Calculated properties

r²SCAN gives LaAgP4O12 (space group P21/c) an electron mass (at 2° from a) of 0.61 m_e, an electron mass (along b) of 0.67 m_e and an electron mass (at 2° from the normal to the ab plane) of 0.69 m_e.
r²SCAN+rVV10 predicts that AuRuTe4 (space group P2/m) has a states at Fermi level with spin-orbit coupling of 0.38 per eV per atom.